First-principles data

Calculations on CsThTe2Br (P21/m) with r2SCAN + SOC yield an energy separation of the spin-split valence bands of 0.00 meV, a valence-band linear Rashba/Dresselhaus spin-splitting coefficient of 0.00 eV Å, a spin splitting Δ_CB of 0.00 meV and a spin-splitting parameter α of the conduction band of 0.00 eV Å.
With r2SCAN + SOC, we obtain for Ca3AlN3 (Cmcm) an energy separation of the spin-split valence bands of 0.00 meV, a valence-band linear Rashba/Dresselhaus spin-splitting coefficient of 0.00 eV Å, a spin splitting Δ_CB of 0.00 meV and a spin-splitting parameter α of the conduction band of 0.00 eV Å.
Calculations on NaNbO2F2 (P21/c) with r2SCAN + SOC yield an energy separation of the spin-split valence bands of 0.00 meV, a valence-band linear Rashba/Dresselhaus spin-splitting coefficient of 0.00 eV Å, a spin splitting Δ_CB of 0.00 meV and a spin-splitting parameter α of the conduction band of 0.00 eV Å.
Calculations on AgInGeS4 (I-4) with r2SCAN + SOC yield an energy separation of the spin-split valence bands of 0.00 meV and a spin splitting Δ_CB of 0.00 meV.
With r2SCAN + SOC, we obtain for Ba4Zr3TiO12 (I4mm) an energy separation of the spin-split valence bands of 0.00 meV, a Δ_SO (conduction band) of 0.052 eV and a spin splitting Δ_CB of 0.00 meV.
With r2SCAN + SOC, we obtain for Cs3Rb3CaCl8 (R-3m) an energy separation of the spin-split valence bands of 0.00 meV, a valence-band linear Rashba/Dresselhaus spin-splitting coefficient of 0.00 eV Å, a spin splitting Δ_CB of 0.00 meV and a spin-splitting parameter α of the conduction band of 0.00 eV Å.
Calculations on C14H10N4O6 (P21/c) with r2SCAN + SOC yield an energy separation of the spin-split valence bands of 0.00 meV, a valence-band linear Rashba/Dresselhaus spin-splitting coefficient of 0.00 eV Å, a spin splitting Δ_CB of 0.00 meV and a spin-splitting parameter α of the conduction band of 0.00 eV Å.
Calculations on C11H9Cl2NO6 (P-1) with r2SCAN + SOC yield an energy separation of the spin-split valence bands of 0.00 meV, a valence-band linear Rashba/Dresselhaus spin-splitting coefficient of 0.00 eV Å, a spin splitting Δ_CB of 0.00 meV and a spin-splitting parameter α of the conduction band of 0.00 eV Å.
Calculations on MgN2I2 (C2/m) with r2SCAN + SOC yield an energy separation of the spin-split valence bands of 0.00 meV, a valence-band linear Rashba/Dresselhaus spin-splitting coefficient of 0.00 eV Å, a spin splitting Δ_CB of 0.00 meV and a spin-splitting parameter α of the conduction band of 0.00 eV Å.
With r2SCAN + SOC, we obtain for PbAuAsO4 (P2/c) an energy separation of the spin-split valence bands of 0.00 meV, a valence-band linear Rashba/Dresselhaus spin-splitting coefficient of 0.00 eV Å, a spin splitting Δ_CB of 0.00 meV and a spin-splitting parameter α of the conduction band of 0.00 eV Å.
With r2SCAN + SOC, we obtain for C6H9ClN2 (P-1) an energy separation of the spin-split valence bands of 0.00 meV, a valence-band linear Rashba/Dresselhaus spin-splitting coefficient of 0.00 eV Å, a spin splitting Δ_CB of 0.00 meV and a spin-splitting parameter α of the conduction band of 0.00 eV Å.
With r2SCAN + SOC, we obtain for RbTaTeO6 (Imma) an energy separation of the spin-split valence bands of 0.00 meV, a valence-band linear Rashba/Dresselhaus spin-splitting coefficient of 0.00 eV Å, a spin splitting Δ_CB of 0.00 meV and a spin-splitting parameter α of the conduction band of 0.00 eV Å.
With r2SCAN + SOC, we obtain for FrRb2I3 (P-3m1) an energy separation of the spin-split valence bands of 0.00 meV, a valence-band linear Rashba/Dresselhaus spin-splitting coefficient of 0.00 eV Å, a spin splitting Δ_CB of 0.00 meV and a spin-splitting parameter α of the conduction band of 0.00 eV Å.
Calculations on Ba3WP4 (Pbca) with r2SCAN + SOC yield an energy separation of the spin-split valence bands of 0.00 meV, a valence-band linear Rashba/Dresselhaus spin-splitting coefficient of 0.00 eV Å, a spin splitting Δ_CB of 0.00 meV and a spin-splitting parameter α of the conduction band of 0.00 eV Å.
Calculations on ZnGaAlTe2Se2 (P1) with r2SCAN + SOC yield an energy separation of the spin-split valence bands of 0.00 meV, a valence-band linear Rashba/Dresselhaus spin-splitting coefficient of 0.17 eV Å, a spin splitting Δ_CB of 5 meV and a spin-splitting parameter α of the conduction band of 0.22 eV Å.
With r2SCAN + SOC, we obtain for Fr2Rb3AtO6 (C2/m) an energy separation of the spin-split valence bands of 0.00 meV, a valence-band linear Rashba/Dresselhaus spin-splitting coefficient of 0.00 eV Å, a spin splitting Δ_CB of 0.00 meV and a spin-splitting parameter α of the conduction band of 0.00 eV Å.
With r2SCAN + SOC, we obtain for MgInAlS4 (Imma) an energy separation of the spin-split valence bands of 0.00 meV, a valence-band linear Rashba/Dresselhaus spin-splitting coefficient of 0.00 eV Å, a spin splitting Δ_CB of 0.00 meV and a spin-splitting parameter α of the conduction band of 0.00 eV Å.
With r2SCAN + SOC, we obtain for Tl2ThTe3 (C2/m) an energy separation of the spin-split valence bands of 0.00 meV, a valence-band linear Rashba/Dresselhaus spin-splitting coefficient of 0.00 eV Å, a spin splitting Δ_CB of 0.00 meV and a spin-splitting parameter α of the conduction band of 0.00 eV Å.
With r2SCAN + SOC, we obtain for Rb5OIBr2 (Immm) an energy separation of the spin-split valence bands of 0.00 meV, a valence-band linear Rashba/Dresselhaus spin-splitting coefficient of 0.00 eV Å, a spin splitting Δ_CB of 0.00 meV and a spin-splitting parameter α of the conduction band of 0.00 eV Å.
With r2SCAN + SOC, we obtain for tarbuttite (Zn2(PO4)(OH)) an energy separation of the spin-split valence bands of 0.00 meV, a valence-band linear Rashba/Dresselhaus spin-splitting coefficient of 0.00 eV Å, a spin splitting Δ_CB of 0.00 meV and a spin-splitting parameter α of the conduction band of 0.00 eV Å.
With r2SCAN + SOC, we obtain for Sr2YGaS5 (Cmc21) an energy separation of the spin-split valence bands of 0.00 meV and a spin splitting Δ_CB of 0.00 meV.
Calculations on Cu2GaBS4 (I-4) with r2SCAN + SOC yield an energy separation of the spin-split valence bands of 5 meV, a valence-band linear Rashba/Dresselhaus spin-splitting coefficient of 0.10 eV Å and a spin splitting Δ_CB of 0.00 meV.
Calculations on SrBeTh2N4 (Cmcm) with r2SCAN + SOC yield an energy separation of the spin-split valence bands of 0.00 meV, a valence-band linear Rashba/Dresselhaus spin-splitting coefficient of 0.00 eV Å, a spin splitting Δ_CB of 0.00 meV and a spin-splitting parameter α of the conduction band of 0.00 eV Å.
Calculations on BaSnOTe (Pnma) with r2SCAN + SOC yield an energy separation of the spin-split valence bands of 0.00 meV, a valence-band linear Rashba/Dresselhaus spin-splitting coefficient of 0.00 eV Å, a spin splitting Δ_CB of 0.00 meV and a spin-splitting parameter α of the conduction band of 0.00 eV Å.